First-principles data

Formula	Space group	Case	Theory	Remark	Result
Ti4As3	I-43d, No. 220	-	PBEsol	-	theoretical density 6.32 g/cm3; energy relative to competing phases 6 meV/atom; DOS at E_F 0.82 per eV per atom
BaP4Te2	Pnma, No. 62	(101) face, terminated by a half layer of Te over Ba	r²SCAN+rVV10	-	mean tensile surface stress (τ_11 + τ_22)/2 0.1 N/m
Ag3CuS2	I41/a	+1.6% biaxial strain in the (001) plane, other dimensions held	HSE06	doubtful	extinction coefficient at 589 nm 0.050
CaLa4Al5	P4/mmm	-	r2SCAN	-	unscreened plasma energy of the conduction electrons 2.98 eV; lowest principal unscreened plasma frequency 2.66 eV; energy of the lowest plasmon mode 11.96 eV; negative of the ratio of the real to the imaginary part of the permittivity at 633 nm 0.10; opaque-surface solar absorptance α_sol 39 %; luminous transmittance of a 10 nm thick film 17 %
Cr2PaIO8	Cmmm, No. 65	-	r2SCAN	-	valence-band separation E_v1 − E_v2 within the VBM spin channel 0.38 eV
RbK2SbBr6	R3, No. 146	neutral missing Rb atom, 40-atom cell	r2SCAN	-	cell spin magnetic moment 1 μB; largest single-site spin moment (m_max) 0.060 μB
CaZr4(PO4)6	R-3	(0001) surface, ending in Zr over 3 O, from the bulk band edges	HSE06	-	surface electron affinity χ 2.35 eV
CoGa2Cl8	C2/c, No. 15	-	r²SCAN+U+rVV10	-	energy above the convex hull 0.0 meV/atom; theoretical density 2.94 g/cm3